DFT results

With r2SCAN+rVV10, we obtain for Al2GaAs3 (space group #156) a total spin moment of 0.00 μB/formula unit.
Calculations on AgTeS (space group Cc) with DFT (r2SCAN) yield a total spin moment of 0.00 μB/formula unit.
Calculations on Zn2AsO5H (space group #58) with r2SCANh yield a total spin moment of 0.00 μB/formula unit.
Calculations on NiNdSb (space group #194) with r2SCAN+rVV10 (remark: 4f moments left out) yield a total spin moment of 0.00 μB/formula unit.
With DFT-PBE, we obtain for Pt2Pd3RhSi3 (space group #38) a total spin moment of 0.00 μB/formula unit.
With DFT (r2SCAN), we obtain for NiFeY2 (space group #109) a total spin moment of 0.00 μB/formula unit.
With r2SCAN+rVV10, we obtain for Np2I8Br (space group P1) a total spin moment of 1.00 μB/formula unit.
Calculations on RuLa2N3 (space group #71) with r2SCAN+rVV10 yield a total spin moment of 0.00 μB/formula unit.
With hybrid DFT (HSE06), we obtain for Cu4Fe2SiGeS8 (space group Pm) (remark: another spin order may be lower) a total spin moment of 8.0 μB/formula unit.
With optB86b-vdW+SOC, we obtain for Al4CoAg3 (space group #123) (remark: another spin order may be lower) a total spin moment of 0.54 μB/formula unit.
Calculations on AlB2-type uranium diboride with vdW-DF-cx yield a total spin moment of 0.00 μB/formula unit.
With DFT-PBE, we obtain for Os3FeNd2B4 (space group #5) (remark: 4f moments left out) a total spin moment of 0.29 μB/formula unit.
With DFT-PBEsol, we obtain for FeNb2C (space group #194) (remark: the magnetic order is undecided) a total spin moment of 0.00 μB/formula unit.
Calculations on Zr3RhO (space group Cmcm) with DFT (r2SCAN) yield a total spin moment of 0.00 μB/formula unit.
Calculations on Ir4CuFeSe8 (space group #216) with hybrid DFT (HSE06) (remark: not the ground state) yield a total spin moment of 5.00 μB/formula unit.
Calculations on Ti15ZrO32 (space group #119) with DFT (r2SCAN) yield a total spin moment of 0.00 μB/formula unit.